Within HSE06, HfTiAuCu in #99 is found to have a D(E) averaged from about 0.4 eV below to about 0.4 eV above E_F of 0.421 states/eV per atom. Within r²SCAN+rVV10, Sr₂Ca₂Sb₂O in #139 is found to have a D_calc of 4.46 g/cm^3, a signed distance to the hull of all other phases (positive above) of -61 meV/atom and an E_coh of 4.32 eV atom⁻¹.